DFT results

* MoCu₈Ag₁₆P₇Se₃₂ [P1, No. 1]: r²SCAN (remark: the magnetic order is undecided) total spin moment per formula unit 1.00 μB
* Mo₂Zr₂SiC₃ [P6₃/mmc, No. 194]: GGA-PBEsol total spin moment per formula unit 0.00 μB
* BiLa₄O₄Br [C2/c, No. 15]: r²SCAN total spin moment per formula unit 0.00 μB
* uranium boride U₄B₁₅ [Amm2, No. 38]: GGA-PBE total spin moment per formula unit 0.00 μB
* gadolinium bismuth chromium oxide GdBiCr₂O₈ [I-4m2, No. 119]: r²SCAN+rVV10 (remark: the magnetic order is undecided) total spin moment per formula unit 5.00 μB
* Al₆Fe₄MnCd₄S₂₀ [R-3m, No. 166]: r²SCAN (remark: the magnetic order is undecided) total spin moment per formula unit 5.00 μB
* TiRuO4 [Cmmm]: GGA-PBEsol (remark: other calculations of this phase find no net moment) total spin moment per formula unit 1.04 μB
* Ba3PbTe4 [Pm-3m]: r²SCAN+rVV10 total spin moment per formula unit 0.00 μB
* intermetallic PdPt₂Ni₂ [Imm2, No. 44]: GGA-PBE (remark: another spin order may be lower) total spin moment per formula unit 2.55 μB
* iron cobalt nickel boride Fe₂CoNiB₂ [Fmm2, No. 42]: SCAN (remark: another spin order may be lower) total spin moment per formula unit 5.85 μB
* intermetallic MnRuSn [P4/nmm, No. 129]: r²SCAN total spin moment per formula unit 0.00 μB
* VZr2Se6 [P-31m]: HSE12s (remark: doubtful: the run may have ended in a false, metastable or unconverged electronic or spin state; another spin order may be lower) total spin moment per formula unit 1.61 μB
* lithium thallium neptunium chloride LiTlNpCl₆ [P-31c, No. 163]: r²SCAN+U total spin moment per formula unit 3.00 μB
* intermetallic Pt₂Sn₄Bi₃ [R-3m, No. 166]: r²SCAN total spin moment per formula unit 0.00 μB
* K10O(O2)4 [C2/m]: GGA-PBE total spin moment per formula unit 0.00 μB
* SrGe2As2 [R-3m]: vdW-DF3-opt2 total spin moment per formula unit 0.00 μB
* TiRa₂PoO₆ [R3m, No. 160]: r²SCAN+rVV10 total spin moment per formula unit 0.00 μB
* rubidium lithium yttrium fluoride Rb₂LiYF₆ [Fm-3m, No. 225]: GGA-PBE total spin moment per formula unit 0.00 μB
* AlGaGe₂Si₄Te₂ [P3m1, No. 156]: r²SCAN+rVV10 total spin moment per formula unit 0.00 μB
* KAlO2 [Pna21]: r²SCAN+rVV10 total spin moment per formula unit 0.00 μB
* Zn8(ClO4)(NO3)15 [R3]: r²SCAN+rVV10 total spin moment per formula unit 0.00 μB
* lanthanum iron sulfide LaFeS₃ [Pm-3m, No. 221]: LDA (remark: another spin order may be lower) total spin moment per formula unit 2.53 μB
* GaLiRbCsAs₂ [C2/m, No. 12]: HSE06+D3 total spin moment per formula unit 0.00 μB
* intermetallic Rh₃NiPt₃ [Cmcm, No. 63]: r²SCAN (remark: another spin order may be lower) total spin moment per formula unit 2.77 μB
* intermetallic MgZrOsSn [F-43m, No. 216]: r²SCAN total spin moment per formula unit 0.00 μB
* RaRuPdSb2 [P4/nmm]: r²SCAN total spin moment per formula unit 0.00 μB
* magnesium chromium niobium nitride Mg₁₆Cr₇NbN₂₄ [Pm, No. 6]: r²SCAN (remark: the magnetic order is undecided) total spin moment per formula unit 7.00 μB
* CuFeC2O6 [R-3]: PBE+D2 total spin moment per formula unit 5.0 μB
* zirconium selenide Zr₃Se₄ [Cmmm, No. 65]: r²SCAN total spin moment per formula unit 0.00 μB
* intermetallic NbCd₃ [Pm-3m, No. 221]: r²SCAN total spin moment per formula unit 0.00 μB
* hexagonal MnNiGe [P63/mmc]: GGA-PBE (remark: other calculations of this phase find no net moment) total spin moment per formula unit 2.98 μB
* UNa₃I₂Cl₆ [C2/m, No. 12]: r²SCAN+U total spin moment per formula unit 1.00 μB